Computed values

MnNb$_3$Se$_6$ (P6$_3$22) / DFT (r2SCAN) / resistivity times mean free path along worst axis: 196 ×10⁻¹⁶ Ω m² / spin polarisation of current: 38 %
Ge-I, aluminum-tin pair (Al$_\text{Ge}$–Sn$_\text{Ge}$) / hybrid DFT (HSE06) / binding energy (positive if they attract) (Al_Ge(-1) + Sn_Ge(0) → Al_Ge–Sn_Ge(-1)): -0.14 eV
Y$_2$Ti$_2$O$_7$ (Cmc2$_1$) / r2SCAN with spin–orbit coupling / valence spin splitting: 1 meV / conduction spin splitting: 0.00 meV
Mg$_3$Ti$_9$O$_{20}$ (P1) / r2SCAN+U / energy above hull: 0.0 meV/atom / density: 3.72 g/cm³
MnCoSe$_2$ (P-4m2) / r2SCAN+rVV10 (remark: doubtful: it relaxed to a cell whose proportions differ from the given one's by over 8%) / lowest optical phonon at the zone centre (negative if imaginary): -591.1 cm⁻¹
Rb$_2$NaAuF$_6$ (I4/m) / DFT (r2SCAN) / quadrupole coupling size (Na): 4.68 MHz / highest NQR line (Na): 2.34 MHz
CdTiO3 (R3c) / SG4 / mean electronic relative permittivity: 6.355 / long-wavelength refractive index (mean over directions): 2.521 / birefringence (extraordinary less ordinary index): -0.179
SrS$_4$O$_{13}$ (C2/c) / DFT (r2SCAN) / vibrational free energy (50 K): 97 meV/atom / vibrational free energy (100 K): 95 meV/atom / vibrational free energy (200 K): 84 meV/atom / vibrational free energy (298 K): 68 meV/atom / vibrational free energy (600 K): -14 meV/atom / vibrational free energy (1000 K): -171 meV/atom
TaNbWMn (F-43m) / DFT (r2SCAN) / wavelength (dip in reflectance): 670 nm / reflectance (dip in reflectance): 53 %
interface of KTa$_{0.5}$Nb$_{0.5}$O$_3$ with PbSnO$_3$, (001) orientation, at the in-plane lattice constant of KTa$_{0.5}$Nb$_{0.5}$O$_3$ / a dielectric-dependent hybrid with spin–orbit coupling (remark: this method failed a lab check: barrier for electrons) / electron barrier from the first layer into the second: 0.376 eV
Ba3Al10TiO20 (C2/m), at 600 K / DFT (r2SCAN) / lattice thermal conductivity within one 100 nm grain (a): 2.2 W/(m K) / lattice thermal conductivity within one 100 nm grain (b): 2.0 W/(m K) / lattice thermal conductivity within one 100 nm grain (c): 2.5 W/(m K)
Ta$_3$In$_2$C$_2$(0001) (P-3m1) / DFT (r2SCAN) / adsorption energy of CO by r2SCAN: -0.04 eV
Sr2AlSbO6 (Fm-3m) / DFT (r2SCAN) / formation energy: -2.79 eV per atom
cubic perovskite AgMgF$_3$ (Pm-3m) / r2SCAN+rVV10 (remark: with a line 97% as strong at 266 cm⁻¹) / strongest infrared line: 560 cm⁻¹
PaNI (R-3m) / r2SCAN+rVV10 shifted to the HSE06 gap / refractive index at long wavelengths: 3.66 / electronic permittivity: 13.4 / refractive index at 589 nm: 2.38 / birefringence at long wavelengths: 0.660 / birefringence at 589 nm: 0.164 / onset of direct absorption at 1 per μm: 0.75 eV
interface between TiC(111) and 4H-SiC(000-1) / DFT (r2SCAN) (remark: the cell has a built-in field; an idealized interface; this method failed its lab check on Si and Ge) / electron barrier: 0.42 eV / hole barrier: 2.18 eV
TlHCO2 (Pnna), electrons / HSE06 with spin–orbit coupling / highest power factor over relaxation time (300 K): 5.8 ×10¹⁰ W/(m K² s) / highest power factor over relaxation time (600 K): 18 ×10¹⁰ W/(m K² s) / highest power factor over relaxation time (900 K): 28 ×10¹⁰ W/(m K² s)
Ni$_3$HfO$_5$ (Cm) / r2SCAN+U / net magnetic moment: 0.00 μB per atom
LaIrPtGa$_2$ (P4/nmm) / DFT (r2SCAN) / states at the Fermi level per eV per atom of its element (La 5d): 0.65 / states at the Fermi level per eV per atom of its element (La 4f): 0.086 / states at the Fermi level per eV per atom of its element (Ir 5d): 0.23 / states at the Fermi level per eV per atom of its element (Pt 5d): 0.24 / states at the Fermi level per eV per atom of its element (Ga 4s): 0.046 / states at the Fermi level per eV per atom of its element (Ga 4p): 0.44
melt-quenched amorphous Hf$_2$Si$_2$N$_2$O$_5$, carbon interstitial defect (C$_\text{i}$), site average / DFT (r2SCAN) (remark: the same calculation in HSE06 failed its lab check in oxides; a learned potential made the glass) / transition level above valence band (+2/0): 1.65 eV / transition level above valence band (+1/-1): 1.77 eV / transition level above valence band (0/-2): 2.03 eV / transition level above valence band (+2/-2): 1.84 eV
NpV$_2$O$_6$ (C2/m) / r2SCAN+U / sizes of spin moments (with spin-orbit coupling, Np): 2.52 μB / sizes of spin moments (with spin-orbit coupling, V): 0.83 μB / net spin moment (with spin-orbit coupling): 4.87 μB per formula unit
HgGeSe (C2/m) / HSE06 with spin–orbit coupling / undoped conductivity over relaxation time (third, 300 K): 28 ×10¹⁸ per Ω m s / undoped conductivity over relaxation time (third, 600 K): 30 ×10¹⁸ per Ω m s / undoped conductivity over relaxation time (third, 900 K): 33 ×10¹⁸ per Ω m s
NaNbSe$_2$ (P6$_3$/mmc) / r2SCAN+rVV10 / bulk modulus: 71 GPa
Cu$_2$Th$_2$O$_7$ (Fd-3m) / r2SCAN+U / gain of the lowest order found, collinear or not, over the try's own: 0.0 meV per magnetic atom / gain of a non-collinear order with the crystal held: 0.0 meV per magnetic atom / gain of a non-collinear order over the lowest collinear one: 0.0 meV per magnetic atom / gain of a non-coplanar order over the lowest flat or collinear one: 0.0 meV per magnetic atom / lead of the lowest order, collinear or not, over parallel spins: 82 meV per magnetic atom / magnetisation with spins free to turn: 0.00 T